DFT results

Q: What does DFT (r2SCAN) give for Th5Pb4 (P63/mcm)?
A: The electrons per atom (filled shells, Pb 6p) is 2.7 and the band centre from the Fermi level (filled shells, Pb 6p) is -1.93 eV.